Simulation summary

Within r²SCAN with the RPA's correction, V$_{\mathrm{N}}^{0}$ in ScHfN$_2$ (space group R$\bar{3}$m, No. 166) is found to have a formation energy of a neutral N vacancy including the random phase approximation correction of 4.33 eV.